First-principles data

r²SCAN+rVV10, with HSE06's ε∞ gives Ca4MnTe5 (I-4, No. 82) a max. k_t² of 2.9 %, a maximum longitudinal piezoelectric voltage coefficient of 297.2 mV m/N, a maximum energy harvesting figure of merit e31,f²/ε of 1.6 GPa and a maximum thickness-shear mode (TSM) coupling k² of 12.7 %.